We ran r²SCAN+rVV10 on the (20-1) surface of monoclinic LuS2 (C2/m) and found that its surface energy σ is 0.60 J m-2. When the (101) surface of triclinic La16TbIr15O48 (P1) is calculated with r2SCAN (remark: may be polar), the surface energy σ is 1.34 J m-2. When the (110) surface of orthorhombic BaNb2O6 (Pbam) is calculated with r2SCAN, the surface energy σ is 0.90 J m-2. We ran r2SCAN on the (111) surface of orthorhombic ZrSn2 (Fddd) (top layer Sn, then Sn and Zr) and found that its surface energy σ is 1.08 J m-2.